Simulation summary

Bi₁₂GeO₂₀ (space group I23) by r2SCAN => E_form -1.36 eV per atom